First-principles data

Crystal & Space group & System & Functional & Remark & Surface energy γ [J/m^2] \\
\hline
ThSi2-type YSi$_2$ (1 0 5) & - & Si termination above Y, Si and Si & DFT (r2SCAN) & - & 0.56 \\
Al$_2$GeTe (1 1 0) & I$\bar{4}$2d & - & DFT (r2SCAN) & - & 0.68 \\
Sc$_2$ZrN$_3$ (scandium zirconium nitride) & Immm & (0 0 1)-oriented surface, 9.5 Å thick film & r2SCAN+D3(BJ) & - & 3.18 \\
La21Fe8C12Bi7 & Fm-3m & (110) surface, ending in 2 Bi over 2 La and 4 La & DFT (r2SCAN) & - & 1.01 \\
Co5Ni & P-3m1 & (01-12) surface & DFT (r2SCAN) & - & 2.45 \\
MoNiBi4 & P21212 & (021) surface & r2SCAN+rVV10 & - & 0.72 \\
Zr$_2$FeIn intermetallic & P4/mmm & (1 1 0)-oriented surface, 6.7 Å thick film & PBEsol+SOC & - & 1.56 \\
BaSrAuGe$_2$Si (0 0 1) & Fmmm & half a layer of Ba termination above 2 Ge & DFT (r2SCAN) & - & 0.92 \\
TlPm$_4$Se$_3$ (thallium promethium selenide) & I4/mmm & (1 0 0)-oriented surface & r2SCAN+rVV10 & - & 0.78 \\
c-BP (1 1 1) & - & - & r2SCAN+rVV10 & may be polar & 2.94 \\
CuSbS$_2$ (0 0 1) & C2/c & 5.3 Å thick film & DFT (PBEsol) & - & 0.18 \\
Pr$_3$Rh$_2$Sn$_2$ intermetallic & Pbcm & (0 0 1)-oriented surface & DFT (r2SCAN) & - & 1.09 \\
Hf$_2$Pd$_3$In intermetallic & P$\bar{3}$m1 & (10$\bar{1}$0)-oriented surface, 12.0 Å thick film & r2SCAN+rVV10 & - & 1.89 \\
Lu$_5$Ag$_2$Sb (lutetium silver antimonide) & I4/mcm & (1 0 0)-oriented surface & r2SCAN+rVV10 & - & 1.37 \\
Sr3Lu4O9 & R3 & (10-17) surface & DFT (r2SCAN) & - & 1.24 \\
Sc$_3$TiRh$_4$SbTe$_3$ (1 0 0) & P$\bar{4}$3m & - & r2SCAN+rVV10 & may be polar & 1.59 \\
TmCoSn intermetallic & Pnma & (0 0 1)-oriented surface, Tm termination above Sn & DFT (r2SCAN) & - & 1.67 \\
Zr$_3$O$_3$N$_2$ (0 1 0) & Cmc2$_1$ & - & DFT (r2SCAN) & - & 1.34 \\
(010) Tb$_5$PbTe$_5$ surface & C2/m, #12 & - & r2SCAN+rVV10 & - & 0.60 \\
α-Ta5Si3 & I4/mcm & (411) surface & DFT (r2SCAN) & - & 2.60 \\
SrFeC (strontium iron carbide) & P2$_1$/c & (1 0 0)-oriented surface & DFT (r2SCAN) & - & 0.45 \\
Be$_8$GaSn$_7$As$_{16}$ (beryllium gallium tin arsenide) & I$\bar{4}$ & (1 1 4)-oriented surface & DFT (r2SCAN) & - & 0.84 \\
Zr$_9$Co$_7$In$_{14}$ intermetallic & Fm$\bar{3}$m & (1 1 0)-oriented surface & DFT (r2SCAN) & - & 1.30 \\
MgGa$_2$SiN$_4$ (1 0 2) & I$\bar{4}$2m & - & DFT (r2SCAN) & - & 2.19 \\
Na$_3$MoN$_3$ (sodium molybdenum nitride) & Cmc2$_1$ & (1 1 0)-oriented surface & DFT (r2SCAN) & - & 0.88 \\
PbMgS$_2$ (lead magnesium sulfide) & R$\bar{3}$m & (10$\bar{1}$1)-oriented surface & DFT (r2SCAN) & - & 0.38 \\
ZrSnSe4 & P2/m & (001) surface & r2SCAN+rVV10 & - & 0.15 \\
YHfTaB$_6$ (yttrium hafnium tantalum boride) & P$\bar{6}$m2 & (21$\bar{3}$1)-oriented surface & DFT (r2SCAN) & - & 2.76 \\
EuAuIn$_2$ intermetallic & Cmcm & (0 2 1)-oriented surface, Eu termination above In & DFT (r2SCAN) & - & 0.78 \\
MnIr$_5$ intermetallic & C2/m & (0 0 1)-oriented surface & DFT (r2SCAN) & - & 2.32 \\
FrLuSe$_2$ (francium lutetium selenide) & R$\bar{3}$m & (11$\bar{2}$0)-oriented surface, 4.1 Å thick film & HSE12s & doubtful: it includes the strain energy of another functional's geometry & 0.27 \\
BaSrTi2O6 & R3m & (11-20) surface & r2SCAN+rVV10 & may be polar & 3.84 \\